{"compound": "cubic Mn3CrO6", "space_group": "No. 206", "method": "r2SCAN+U", "unit cell volume [Å³]": 835.2, "number of atoms in the cell": 80}
{"compound": "Ho2MnGa10", "space_group": "I4/mmm", "method": "GGA-PBE", "unit cell volume (26 atoms) [Å³]": 498.2}
{"compound": "orthorhombic LaPt2Si2", "space_group": "No. 69", "method": "MS0", "unit cell volume [Å³]": 358.7, "number of atoms in the cell": 20}
{"compound": "AlB2-type ZrB2", "space_group": "P6/mmm", "method": "HSE", "unit cell volume (3 atoms) [Å³]": 30.45}
{"compound": "vacancy-ordered double perovskite thallium zirconium chloride", "method": "r2SCAN+rVV10", "unit cell volume (36 atoms) [Å³]": 976.0, "volume per atom [Å³]": 27.11}
{"compound": "Mn6Ni16As7", "space_group": "Fm-3m", "method": "GGA-PBE", "unit cell volume (116 atoms) [Å³]": 1452, "volume per atom [Å³]": 12.52}
{"compound": "orthorhombic Ir3NiSi8", "space_group": "No. 47", "method": "GGA-PBE", "unit cell volume (Z = 1) [Å³]": 180.5}
{"compound": "rhombohedral KRhS2", "space_group": "No. 166", "method": "GGA-PBEsol", "unit cell volume (hexagonal axes, 12 atoms) [Å³]": 232.6}
{"compound": "monoclinic Zr4Ti2Sn3C3", "space_group": "No. 15", "method": "r²SCAN", "unit cell volume [Å³]": 817.9, "number of atoms in the cell": 48, "volume per atom [Å³]": 17.04}
{"compound": "tetragonal GaBSb2", "space_group": "No. 115", "method": "r²SCAN", "unit cell volume [Å³]": 92.81, "number of formula units Z": 1, "volume per atom [Å³]": 23.20}
{"compound": "kesterite Ag2ZnSiS4", "method": "LDA", "unit cell volume [Å³]": 314.0, "number of atoms in the cell": 16}
{"compound": "orthorhombic Ta8InTe", "space_group": "No. 63", "method": "r2SCAN+rVV10", "unit cell volume [Å³]": 784.0, "number of formula units Z": 4, "volume per atom [Å³]": 19.60}